Simulation summary

A freestanding sheet of Mg2VBr6 in C2/m (2 layers) was studied in PET-OMat-S+D3(BJ) (machine-learned potential), where its cleavage energy E_cl equals 0.2 J m-2.
Within r2SCAN+rVV10 shifted to the HSE06 gap, lutetium(III) iodide in R-3 is found to have a long-wavelength limit of the optical refractive index n_∞ of 2.11, a high-frequency dielectric constant of 4.44, an index of refraction at 589 nm of 2.19, a static electronic birefringence of 0.032, a 589 nm birefringence of 0.041 and a V_d of 18.
NbAlCo4 in Pmma (2 + 2 superlattice) was studied in PBEsol+DMFT, where its largest persistent d-electron local moment in the paramagnet equals 0.469 μ_B, its largest equal-time local magnetic moment of any d shell equals 1.748 μ_B and its quasiparticle mass renormalisation equals 1.614.
K6CoS4 in P63mc was studied in r2SCAN+rVV10, where its dE_g/dP equals 41.9 meV/GPa, its calculated band-gap deformation potential dE_g/d ln V equals -1.12 eV, its calculated V(∂E_g^dir/∂V) equals -1.15 eV, its slope of ln(magnetic moment) vs. ln(volume) equals 0.02 and its bulk modulus B equals 26.7 GPa.
barium orthostannate in Fddd was studied in SG4, where its bulk modulus B equals 65 GPa.
BaPdCuGe2 in I-4m2 was studied in DFT-r2SCAN, where its calculated band gap E_g equals 0.0 eV.
cubic NbC (100) on monoclinic Co2Al9 (001) was studied in r2SCAN+rVV10, where its work of separation equals 2.15 J m-2, its smallest cross-interface atomic separation equals 2.18 Å and its contact potential equals -0.428 eV.
Within r2SCAN+rVV10, Cs3Pb2NpS6 in C2/m is found to have an absolute value of the spin moment μ_S at the Np site (SOC included) of 2.21 μ_B.